First-principles data

## AlTaO4 (I41md), Ta on Al's site
r²SCAN with HSE06 band edges results
(2−/1−) thermodynamic transition level above the valence band edge: 4.04 eV

## monoclinic Ba₄Ga₂O₇ (P2₁/c, no. 14), Ga self-interstitial
r²SCAN with HSE06 band edges results
(3−/2−) thermodynamic transition level above the valence band edge: 4.74 eV

## monoclinic hafnium oxide (P2₁/c, no. 14), defect pair of a Lu dopant on a Hf site and a C dopant on an O site
PBE0 results
(2+/3+) thermodynamic transition level above the valence band edge: 3.01 eV
(0/2+) thermodynamic transition level above the valence band edge: 3.52 eV
(3−/0) thermodynamic transition level above the valence band edge: 3.83 eV

## zinc oxide (ZnO), defect pair of a H interstitial defect and a N dopant on an O site
HSE06 results
remark: N_O–H_i(+4) may not be converged
(1+/4+) thermodynamic transition level above the valence band edge: 0.02 eV
(1+/4+) thermodynamic transition level below the conduction band edge: 2.51 eV

## orthorhombic InSbS₃ (Pnma, no. 62), antisite In on the Sb sublattice
HSE06 results
(0/2+) thermodynamic transition level above the valence band edge: 0.54 eV
(0/2+) thermodynamic transition level below the conduction band edge: 1.61 eV
acceptor ionization energy (1−/0): 1.83 eV
(1−/0) thermodynamic transition level below the conduction band edge: 0.31 eV
(2−/1−) thermodynamic transition level above the valence band edge: 1.85 eV
(2−/1−) thermodynamic transition level below the conduction band edge: 0.30 eV

## orthorhombic Ge₅Te₄S (Imm2, no. 44), Te vacancy defect, Wyckoff 4d, x = 0, y = 0.1, z = 0.13
HSE06 results
remark: further charges may be stable
acceptor ionization energy (1−/0): 0.00 eV
(1−/0) thermodynamic transition level below the conduction band edge: 0.55 eV

## tetragonal Sr₂CuGaO₃S (P4/nmm, no. 129), N dopant on an O site, Wyckoff 4f, x = 0.75, y = 0.25, z = 0.29
r²SCAN with HSE06 band edges results
remark: further charges may be stable
acceptor ionization energy (1−/0): 0.53 eV
(1−/0) thermodynamic transition level below the conduction band edge: 1.53 eV

## hexagonal La₃AgSiSe₇ (P6₃, no. 173), antisite Se on the Si sublattice
r²SCAN with HSE06 band edges results
(1+/2+) thermodynamic transition level above the valence band edge: 0.21 eV
(1+/2+) thermodynamic transition level below the conduction band edge: 2.15 eV
(0/1+) thermodynamic transition level above the valence band edge: 0.55 eV
donor ionization energy (0/1+): 1.81 eV
acceptor ionization energy (1−/0): 1.50 eV
(1−/0) thermodynamic transition level below the conduction band edge: 0.86 eV

## aluminum nitride (AlN), Ca dopant on an Al site
HSE06 results
(0/1+) thermodynamic transition level above the valence band edge: 0.46 eV
donor ionization energy (0/1+): 5.14 eV
acceptor ionization energy (1−/0): 1.03 eV
(1−/0) thermodynamic transition level below the conduction band edge: 4.57 eV

## Y4GeO8 (Pnma), Ge vacancy
r²SCAN with HSE06 band edges results
(3−/2−) thermodynamic transition level above the valence band edge: 2.34 eV
(3−/2−) thermodynamic transition level below the conduction band edge: 2.66 eV
(4−/3−) thermodynamic transition level above the valence band edge: 2.37 eV
(4−/3−) thermodynamic transition level below the conduction band edge: 2.63 eV

## La3InO6 (Cmc21), La on In's site
r²SCAN with HSE06 band edges results
remark: further charges may be stable
(0/1+) thermodynamic transition level above the valence band edge: 0.90 eV
donor ionization energy (0/1+): 3.38 eV
(2−/0) thermodynamic transition level above the valence band edge: 3.67 eV

## orthorhombic lanthanum lutetium oxide (LaLuO₃) (Pnma, no. 62), Lu self-interstitial
r²SCAN with HSE06 band edges results
(2+/3+) thermodynamic transition level above the valence band edge: 4.48 eV
(2+/3+) thermodynamic transition level below the conduction band edge: 1.88 eV
(1+/2+) thermodynamic transition level above the valence band edge: 4.71 eV
(1+/2+) thermodynamic transition level below the conduction band edge: 1.65 eV
(0/1+) thermodynamic transition level above the valence band edge: 5.04 eV
donor ionization energy (0/1+): 1.32 eV

## Bi3InSn2Se8 (C2/m), Sn vacancy
r²SCAN+rVV10 with HSE06 band edges results
remark: further charges may be stable
(2−/2+) thermodynamic transition level above the valence band edge: 0.20 eV
(2−/2+) thermodynamic transition level below the conduction band edge: 0.45 eV

## triclinic sodium metaphosphate (NaPO₃) (P1̄, no. 2), Na self-interstitial
HSE06 results
remark: further charges may be stable
(0/1+) thermodynamic transition level above the valence band edge: 6.54 eV
donor ionization energy (0/1+): 0.66 eV

## rutile tin dioxide, defect pair of a N dopant on an O site and an Al dopant on a Sn site
HSE06 results
remark: Al_Sn–N_O(+3) has rearranged away from the named sites
(3+/4+) thermodynamic transition level above the valence band edge: 1.24 eV
(3+/4+) thermodynamic transition level below the conduction band edge: 1.60 eV
(1−/3+) thermodynamic transition level above the valence band edge: 1.76 eV
(1−/3+) thermodynamic transition level below the conduction band edge: 1.08 eV

## hexagonal magnesium cyanamide (MgCN₂) (P6₃/mmc, no. 194), Li dopant on a Mg site
r²SCAN with HSE06 band edges results
remark: further charges may be stable
acceptor ionization energy (1−/0): 1.01 eV
(1−/0) thermodynamic transition level below the conduction band edge: 3.96 eV